Computed values

| Crystal | Space group | System | Functional | Remark | Result |
|---|---|---|---|---|---|
| Cs2NpPuSe4 | P2/m | - | r2SCAN+rVV10 | - | effective mass of holes in the b direction 0.35 m_e; effective mass of holes at 8° to the bc-plane normal 3.0 m_e; mh* (8° from c) 14 m_e |
| YZn2 | Imma | - | DFT-r2SCAN | - | ⟨q_Bader⟩(Y) 1.63 e; ⟨q_Bader⟩(Zn) -0.81 e |
| Pd4PtCu5 | P4/mmm | - | DFT-r2SCAN | - | plasma frequency 5.60 eV; rms electron group velocity at EF 4.71 ×10⁵ m/s; bulk resistivity × electron mean free path 9.77 ×10⁻¹⁶ Ω m²; lowest free-carrier plasma energy 5.25 eV; maximum plasma frequency 5.76 eV; resistivity–mean free path product along the best axis 9.17 ×10⁻¹⁶ Ω m² |
| MgZn3Se4 | P-43m | - | MACE-MPA-0+D3(BJ) (machine-learned potential) | - | lowest ω_opt(Γ) (< 0 if imaginary) 57.07 cm-1 |
| Cs6Ni5O9(O2) | P-1 | - | r2SCAN+U | - | heat of formation -1.20 eV/atom |
| amorphous Al2O3 | - | C on the O site (C_O), mean over sites | DFT-HSE06 | this method failed its lab check; a learned potential made the glass | (2+/-) charge transition level above the VBM 2.92 eV; (2+/-) charge transition level below the CBM 2.55 eV |
| V2RuIr5 | Amm2 | - | DFT-r2SCAN | - | unscreened Drude plasma energy 4.53 eV; lowest bare plasma energy over all polarisations 4.37 eV; absorptance averaged over the solar spectrum in the opaque limit 35 %; fraction of daylight transmitted by a 10-nm-thick film 7 %; hyperbolic bandwidth 0.00 eV; average interband ε₂ between 800 and 2500 nm 46 |
| HfTa on amorphous HfO2 | - | - | DFT-r2SCAN | a learned potential made the glass | electrode work function (WF) after interface cleavage 3.63 eV; work of adhesion Wad for rigid separation 3.65 J m⁻² |